First-principles data

Q: What does DFT (r2SCAN) give for rhombohedral CaPbS2 in R-3m?
A: The theoretical density is 5.16 g/cm^3 and the energy above the convex hull of competing phases is 22 meV per atom.

In the lab, BaH2 (Pnma) shows a density of 4.15 g/cm³ (distorted PbCl2 type).
Task: estimate the DFT (r2SCAN) result for orthorhombic barium hydride (BaH2) in Pnma.
Answer: theoretical density 4.17 g/cm^3, energy above the convex hull of competing phases -225 meV per atom and atomization energy per atom 2.87 eV atom⁻¹

Task: estimate the r²SCAN+rVV10 result for tetragonal MgCdZn2Te4 in I-4.
Answer: theoretical density 5.22 g/cm^3, energy above the convex hull of competing phases 9 meV per atom and atomization energy per atom 2.71 eV atom⁻¹

Task: estimate the DFT-PBE result for cubic Co5Fe4S8 in F-43m.
Answer: theoretical density 5.39 g/cm^3, energy above the convex hull of competing phases 56 meV per atom, atomization energy per atom 4.50 eV atom⁻¹ and total DOS at the Fermi energy 0.65 per eV per atom

Q: What does r²SCAN+rVV10 give for ScIrS3 in Pnma?
A: The theoretical density is 6.46 g/cm^3, the energy above the convex hull of competing phases is 134 meV per atom and the atomization energy per atom is 5.44 eV atom⁻¹.

Q: What does DFT (r2SCAN) give for rhombohedral Y2Si in R-3m?
A: The theoretical density is 3.775 g/cm^3, the average nearest-neighbor distance is 2.844 Å, the a-axis lattice constant is 4.123 Å, the length of lattice vector c is 18.46 Å and the mean distance d_avg of the 6 nearest atoms from the Si site is 2.844 Å.

Q: What does DFT (r2SCAN) give for Ti5Cu4As4 in I4/m?
A: The theoretical density is 7.02 g/cm^3, the energy above the convex hull of competing phases is 59 meV per atom, the atomization energy per atom is 4.53 eV atom⁻¹ and the total DOS at the Fermi energy is 0.40 per eV per atom.

Task: estimate the DFT (r2SCAN) result for tetragonal RbNaHfF6 in P4/nmm.
Answer: theoretical density 4.18 g/cm^3 and atomization energy per atom 5.17 eV atom⁻¹

Task: estimate the r²SCAN+rVV10 result for RhSn in Pm-3m.
Answer: theoretical density 10.99 g/cm^3, atomization energy per atom 4.99 eV atom⁻¹ and total DOS at the Fermi energy 0.718 per eV per atom

Q: What does DFT (r2SCAN) give for AcBiF6 in Pm-3?
A: The theoretical density is 8.98 g/cm^3, the energy above the convex hull of competing phases is 157 meV per atom and the atomization energy per atom is 4.82 eV atom⁻¹.

Q: What does DFT (r2SCAN) give for CaNiSn3 in I4mm?
A: The theoretical density is 6.37 g/cm^3, the energy above the convex hull of competing phases is 55 meV per atom, the atomization energy per atom is 3.66 eV atom⁻¹ and the total DOS at the Fermi energy is 0.32 per eV per atom.

Q: What does r²SCAN+rVV10 give for K2HfTe3 in P63/mcm?
A: The theoretical density is 5.05 g/cm^3, the energy above the convex hull of competing phases is 17 meV per atom and the atomization energy per atom is 3.83 eV atom⁻¹.

Q: What does DFT (r2SCAN) give for trigonal scandium monohydride (ScH) in P-3m1?
A: The theoretical density is 2.89 g/cm^3, the energy above the convex hull of competing phases is 26 meV per atom, the atomization energy per atom is 3.72 eV atom⁻¹ and the total DOS at the Fermi energy is 0.31 per eV per atom.

Task: estimate the DFT (r2SCAN) result for ScNb3H8 in Pm-3m.
Answer: theoretical density 5.70 g/cm^3, energy above the convex hull of competing phases 23 meV per atom, atomization energy per atom 3.87 eV atom⁻¹ and total DOS at the Fermi energy 0.37 per eV per atom

Task: estimate the DFT (r2SCAN) result for orthorhombic MgTa2O3N2 in Cmcm.
Answer: theoretical density 7.66 g/cm^3, energy above the convex hull of competing phases 45 meV per atom and atomization energy per atom 6.80 eV atom⁻¹

Q: What does r²SCAN+rVV10 give for trigonal HfZr2Se4S2 in P-3m1?
A: The theoretical density is 5.57 g/cm^3 and the energy above the convex hull of competing phases is 12 meV per atom.

Task: estimate the r²SCAN+rVV10 result for monoclinic Tl5Tm2Bi3Te10 in P2/m.
Answer: theoretical density 7.95 g/cm^3

Measurements on TaS2 (hexagonal) find a density of 6.86 g/cm³ (298 K). Measurements on TaS2 (phase not stated) find a cohesive energy of 5.87 eV per atom.
Q: What does r²SCAN+rVV10 give for 6R-tantalum disulfide (no spin)?
A: The theoretical density is 7.02 g/cm^3, the atomization energy per atom is 6.03 eV atom⁻¹ and the total DOS at the Fermi energy is 0.536 per eV per atom.

Q: What does r²SCAN+U give for orthorhombic Na2CoO3 in Cmc21?
A: The theoretical density is 3.02 g/cm^3 and the energy above the convex hull of competing phases is 63 meV per atom.

Q: What does DFT (r2SCAN) give for rhombohedral CsZn4Sb3 in R-3c?
A: The theoretical density is 5.61 g/cm^3, the atomization energy per atom is 1.97 eV atom⁻¹ and the total DOS at the Fermi energy is 0.183 per eV per atom.

Task: estimate the DFT (r2SCAN) result for hexagonal Zr5CdPb3 in P63/mcm.
Answer: theoretical density 9.66 g/cm^3, energy above the convex hull of competing phases -12 meV per atom, atomization energy per atom 4.57 eV atom⁻¹ and total DOS at the Fermi energy 0.67 per eV per atom

Q: What does r²SCAN+rVV10 give for ZrAsTe in P4/nmm?
A: The theoretical density is 7.30 g/cm^3, the energy above the convex hull of competing phases is 52 meV per atom, the atomization energy per atom is 4.83 eV atom⁻¹ and the total DOS at the Fermi energy is 0.33 per eV per atom.

Q: What does DFT-PBE give for tetragonal SrAl2Te4 in P4/nbm?
A: The theoretical density is 4.55 g/cm^3 and the atomization energy per atom is 3.44 eV atom⁻¹.

Task: estimate the DFT (r2SCAN) result for TiRu7B in Pmma (no spin).
Answer: theoretical density 10.86 g/cm^3, atomization energy per atom 6.20 eV atom⁻¹ and total DOS at the Fermi energy 0.805 per eV per atom